DFT results

We ran r2SCAN+rVV10 on tetragonal TiVBi (#139) and found that its unit-cell volume (Z = 4) is 259.9 Å³.
We ran r2SCAN+U on tetragonal MnInTaO6 (#102) and found that its volume of the conventional unit cell (18 atoms) is 201.8 Å³.
When cubic TiCoCuSn (#216) is calculated with LDA, the conventional cell volume is 216.2 Å³ and the number of formula units Z is 4.
We ran LDA on tetragonal MgSnO2 (#99) and found that its cell volume is 66.86 Å³, its number of formula units Z is 1 and its volume per atom is 16.72 Å³.